DFT results

Compound  Symmetry  System  Functional  Result
trigonal Ti$_{10}$Ge$_{6}$C  P$\bar{3}$1m  -  r2SCAN meta-GGA  energy above hull 0.0 meV/atom; cohesive energy 5.40 eV/atom; states at Fermi level 0.51 per eV per atom; unenhanced Sommerfeld coefficient 20.6 mJ/(mol K²); density 6.00 g/cm³
Ni3Sn4 with Pd on 2 of 9 Ni sites and Sb on 2 of 12 Sn sites  -  -  r2SCAN meta-GGA  volume change on forming from the elements -12.2 %; heat of formation -0.284 eV/atom; energy above competing phases 0.020 eV/atom
SrGaS3  P-1  -  r2SCAN meta-GGA  vibrational entropy (50 K) 20.5 J/(mol K); vibrational entropy (100 K) 57.5 J/(mol K); vibrational entropy (200 K) 119.0 J/(mol K); vibrational entropy (298 K) 162.5 J/(mol K); vibrational entropy (600 K) 245.5 J/(mol K); vibrational entropy (1000 K) 308.0 J/(mol K)
C14 YMg$_{2}$  -  -  r2SCAN meta-GGA  vibrational entropy (50 K) 10.5 J/(mol K); vibrational entropy (100 K) 35.1 J/(mol K); vibrational entropy (200 K) 75.9 J/(mol K); vibrational entropy (298 K) 103.2 J/(mol K); vibrational entropy (600 K) 153.9 J/(mol K); vibrational entropy (1000 K) 192.0 J/(mol K)
monoclinic Pd$_{8}$Si$_{2}$S  C2/m  -  r2SCAN meta-GGA  energy above hull 53 meV/atom; cohesive energy 4.58 eV/atom; states at Fermi level 0.35 per eV per atom; unenhanced Sommerfeld coefficient 9.1 mJ/(mol K²); density 9.70 g/cm³
orthorhombic Al$_{5}$Sb$_{3}$Te$_{3}$  Pmm2  -  r2SCAN+rVV10  vibrational entropy (50 K) 64 J/(mol K); vibrational entropy (100 K) 152 J/(mol K); vibrational entropy (200 K) 288 J/(mol K); vibrational entropy (298 K) 384 J/(mol K); vibrational entropy (600 K) 566 J/(mol K); vibrational entropy (1000 K) 705 J/(mol K)
Sc2HfNi4Si4  Immm  -  r2SCAN meta-GGA  energy above hull 15 meV/atom; cohesive energy 5.55 eV/atom; states at Fermi level 0.59 per eV per atom; unenhanced Sommerfeld coefficient 15.2 mJ/(mol K²); density 6.67 g/cm³; formation energy with spin-orbit coupling -0.853 eV/atom
rhombohedral Ta$_{2}$NbCo$_{9}$(0001) slab  R$\bar{3}$m  12.3 Å film  PBEsol+DMFT  electronic heat capacity coefficient γ 72.19 mJ/(mol K²)
MgCo3P2  C2/m  -  r2SCAN meta-GGA  energy above hull 64 meV/atom; cohesive energy 4.27 eV/atom; states at Fermi level 0.43 per eV per atom; unenhanced Sommerfeld coefficient 6.06 mJ/(mol K²); density 6.08 g/cm³
triclinic PbBi$_{6}$O$_{4}$(PO$_{4}$)$_{4}$  P$\bar{1}$  -  a learned potential, harmonic, on a structure that the potential relaxed and DFT didn't  ratio of the lowest phonon gap's upper edge to its lower (1 if there is no gap) by a learned potential 1.52; zero-point energy by a learned potential 74.9 meV per atom; vibrational entropy at 298 K by a learned potential 704 J/(mol K)
cubic Ba$_{6}$In$_{2}$OF  Fm$\bar{3}$m  -  r2SCAN+rVV10  energy above hull 10 meV/atom; cohesive energy 3.72 eV/atom; states at Fermi level 0.89 per eV per atom; unenhanced Sommerfeld coefficient 20.9 mJ/(mol K²); density 5.44 g/cm³
SrCu7F12  Im-3  -  r2SCAN meta-GGA  energy above hull 124 meV/atom; cohesive energy 3.87 eV/atom; states at Fermi level 0.71 per eV per atom; unenhanced Sommerfeld coefficient 33.2 mJ/(mol K²); density 5.32 g/cm³
orthorhombic Ba$_{2}$InSi  Amm2  -  r2SCAN meta-GGA  energy above hull 43 meV/atom; cohesive energy 3.30 eV/atom; states at Fermi level 0.48 per eV per atom; unenhanced Sommerfeld coefficient 4.52 mJ/(mol K²); density 4.71 g/cm³
orthorhombic BaGa$_{2}$Te$_{2}$Se$_{2}$  Cccm  -  r2SCAN+rVV10  vibrational entropy (50 K) 53.2 J/(mol K); vibrational entropy (100 K) 126.7 J/(mol K); vibrational entropy (200 K) 228.9 J/(mol K); vibrational entropy (298 K) 294.0 J/(mol K); vibrational entropy (600 K) 413.7 J/(mol K); vibrational entropy (1000 K) 502.6 J/(mol K)
tetragonal CdCo$_{2}$P$_{2}$  I4/mmm  +1.5% biaxial strain in the (100) plane  PBEsol+DMFT  electronic heat capacity coefficient γ 13.035 mJ/(mol K²)
hexagonal Ti$_{4}$ZnPN$_{2}$  P$\bar{6}$m2  -  r2SCAN meta-GGA  energy above hull 109 meV/atom; cohesive energy 5.49 eV/atom; states at Fermi level 0.38 per eV per atom; unenhanced Sommerfeld coefficient 7.12 mJ/(mol K²); density 5.20 g/cm³